According to DFT-r2SCAN, Gd<sub>2</sub>AlGe<sub>2</sub> [C2/c] has a stiffness coefficient c<sub>11</sub> of 134 GPa, a stiffness coefficient c<sub>12</sub> of 44.5 GPa, a stiffness coefficient c<sub>13</sub> of 43.8 GPa, a stiffness coefficient c<sub>22</sub> of 177 GPa, a stiffness coefficient c<sub>23</sub> of 43.4 GPa and a stiffness coefficient c<sub>33</sub> of 170 GPa.